[vdW-DF3-opt1] ordered Cs1.5K0.5PdH2 (#38): computed smallest direct gap = 1.061 eV
[TASK] Th2NSbO (#156), at the lattice parameters of Th2NAsO: computed smallest direct gap = 1.102 eV
[DFT-r2SCAN] Au3NbSe3Te (#160): computed smallest direct gap = 1.380 eV
[HSEsol] RbKNaP (#186): computed smallest direct gap = 0.854 eV, median energy of the optical transitions = 3.638 eV